Computed values

AlTiPt6 in No. 123, in the unit cell of MgTiPt6
functional: GGA-PBEsol
theoretical energy band gap: 0.00 eV

potassium orthostannate in No. 2, H_i defect
functional: DD-RSH-CAM
remark: further charges may be stable
transition level (+/−) above Ev: 5.28 eV
transition level (+/−) below Ec: 1.11 eV

PtAg5 in No. 123
functional: r²SCAN
electronic density of states N(EF) with SO coupling: 0.33 per eV per atom

GeSb2Te4 (0001) (R-3m)/ZnTe (111)B (F-43m) heterojunction
functional: r²SCAN+rVV10 with HSE06 band edges
ΔEc (GeSb2Te4 relative to ZnTe): -2.05 eV

β-gallium(III) selenide, As_Se defect, Wyck. 4a, frac. coords. 0.16 0.08 0.38
functional: HSE06
remark: further charges may be stable
acceptor level (0/−) above Ev: 0.55 eV
acceptor level (0/−) below Ec: 1.56 eV

CuHg2AlSe4 in I-4
functional: r²SCAN with spin–orbit coupling
remark: The undoped crystal's own electrons and holes change the coefficient by 10 μV/K or more up to 10¹⁸ per cm³ at 300 K, up to 10¹⁹ at 600 K and up to 10²⁰ at 900 K, and the second set's often at heavier doping and lower temperature too. Those values, of which some even have their sign reversed, hang on the gap, and on giving electrons and holes the same relaxation time. r2SCAN usually makes a gap too narrow. HSE06 gives these bands a gap of 0.82 eV
intrinsic S at T = 300 K (DOS scattering model): -167 μV K⁻¹
intrinsic S at T = 600 K (DOS scattering model): -77 μV K⁻¹
intrinsic S at T = 900 K (DOS scattering model): -53 μV K⁻¹

BaNi2Si in No. 59
functional: HSE12
V/N: 19.6 A^3/atom

Rb3NaCuSiAs3 in No. 174
functional: r²SCAN+rVV10
V/N: 28.8 A^3/atom

La3AlO in No. 63, Y_La defect (15-fold site), substitution level 1/18
functional: HSE06
density of states within about 0.4 eV of the Fermi energy: 0.619 states/eV per atom

In2Al in I4/mcm
functional: r²SCAN
magnitude of CQ(Al): 2.54 MHz
highest zero-field quadrupole resonance frequency of the Al nuclei: 0.761 MHz

In2Te2S in No. 109
functional: r²SCAN+rVV10
m* of holes parallel to the (001) plane: 0.30 m_0
mh* along c: 5.5 m_0

B19 TiPd, +1.12% [001]/[100] shear strain
functional: r²SCAN
minimum optical phonon frequency ω_min at the Γ point (imaginary modes negative): 78.65 cm^-1